DFT results

Q: What does r2SCAN and r2SCAN+rVV10 give for Al2 Mg1 Se2 Te2 in C2, #5 (remark: signs depend on the cell's orientation)?
A: The r12 (electronic contribution) is -2.17 pm/V, the r43 (electronic contribution) is 1.91 pm/V, the r61 (electronic contribution) is -2.15 pm/V, the r32 (electronic contribution) is 1.93 pm/V, the r22 (electronic contribution) is -0.31 pm/V and the r52 (electronic contribution) is -0.37 pm/V.

Task: estimate the r2SCAN result for Al1 La1 O6 W1 in P312, #149 (remark: signs depend on the cell's orientation).
Answer: r22 (electronic contribution) 0.93 pm/V and r41 (electronic contribution) 0.00 pm/V

Task: estimate the r2SCAN result for O6 Sc1 Y3 in Cmc2$_{1}$, #36 (remark: signs depend on the cell's orientation).
Answer: r33 (electronic contribution) 0.98 pm/V, r13 (electronic contribution) -0.88 pm/V, r51 (electronic contribution) -0.84 pm/V, r42 (electronic contribution) -0.43 pm/V and r23 (electronic contribution) -0.46 pm/V

Task: estimate the r2SCAN result for Sr(OH)Cl (strontium hydroxide chloride) in P6$_{3}$mc, #186 (remark: signs depend on the cell's orientation).
Answer: r33 (electronic contribution) -0.73 pm/V, r13 (electronic contribution) -0.12 pm/V and r51 (electronic contribution) -0.12 pm/V

Q: What does r2SCAN give for Bi2 Ca1 O6 Zr1 in R3, #146 (remark: signs depend on the cell's orientation)?
A: The r33 (electronic contribution) is -1.06 pm/V, the r13 (electronic contribution) is -0.99 pm/V, the r51 (electronic contribution) is -1.05 pm/V, the r22 (electronic contribution) is -0.26 pm/V, the r41 (electronic contribution) is 0.00 pm/V and the r11 (electronic contribution) is -0.40 pm/V.

Task: estimate the r2SCAN result for BaGeB2S6 in P1 (remark: signs depend on the cell's orientation).
Answer: r22 (electronic contribution) -3.16 pm/V, r31 (electronic contribution) 1.85 pm/V, r53 (electronic contribution) 1.96 pm/V, r11 (electronic contribution) -1.74 pm/V, r12 (electronic contribution) 1.31 pm/V and r61 (electronic contribution) 1.33 pm/V

Task: estimate the r2SCAN result for PdF$_{4}$ (palladium tetrafluoride) in Fdd2, #43 (remark: signs depend on the cell's orientation).
Answer: r51 (electronic contribution) 6.84 pm/V, r13 (electronic contribution) 5.02 pm/V, r42 (electronic contribution) 5.06 pm/V, r23 (electronic contribution) 3.68 pm/V and r33 (electronic contribution) -0.34 pm/V